[r²SCAN] Ga2In4Ba (Cmmm): mean Bader charge (Ba) = 1.25 e, mean Bader charge (In) = -0.11 e, mean Bader charge (Ga) = -0.41 e
[r²SCAN+rVV10] cubic CsGeBr3: mean Bader charge (Cs) = 0.86 e, mean Bader charge (Ge) = 0.99 e, mean Bader charge (Br) = -0.62 e
[r²SCAN] Y3IrPtIn3 (P-6): mean Bader charge (Y) = 1.67 e, mean Bader charge (Ir) = -1.97 e, mean Bader charge (Pt) = -1.73 e, mean Bader charge (In) = -0.44 e
[r²SCAN] BaSrCu2As2 (P-3m1): mean Bader charge (Ba) = 1.30 e, mean Bader charge (Sr) = 1.42 e, mean Bader charge (Cu) = -0.10 e, mean Bader charge (As) = -1.26 e
[r²SCAN] Ga4GeS4 (Pa-3): mean Bader charge (Ga) = 1.00 e, mean Bader charge (Ge) = -0.29 e, mean Bader charge (S) = -0.93 e
[r²SCAN] GaCu6Sc12 (Im-3): mean Bader charge (Sc) = 1.24 e, mean Bader charge (Cu) = -1.87 e, mean Bader charge (Ga) = -2.69 e
[r²SCAN] RbYN4H8 (C2/c): mean Bader charge (Rb) = 0.84 e, mean Bader charge (Y) = 2.22 e, mean Bader charge (N) = -1.39 e, mean Bader charge (H) = 0.31 e
[r²SCAN] NbNi12Ga3 (P4/mmm): mean Bader charge (Nb) = 1.28 e, mean Bader charge (Ni) = -0.22 e, mean Bader charge (Ga) = 0.45 e
[r²SCAN] Fe11WLa (Imm2): mean Bader charge (La) = 1.37 e, mean Bader charge (W) = 0.15 e, mean Bader charge (Fe) = -0.14 e
[r²SCAN+rVV10] Ba2AsN2 (C2/m): mean Bader charge (Ba) = 1.35 e, mean Bader charge (As) = -1.78 e, mean Bader charge (N) = -0.46 e
[r²SCAN+rVV10] SbTeI (C2/m): mean Bader charge (Sb) = 0.72 e, mean Bader charge (Te) = -0.27 e, mean Bader charge (I) = -0.45 e
[r²SCAN+rVV10] La4Ca2Sb3O2 (I4/mmm): mean Bader charge (Ca) = 1.47 e, mean Bader charge (La) = 1.41 e, mean Bader charge (Sb) = -1.90 e, mean Bader charge (O) = -1.45 e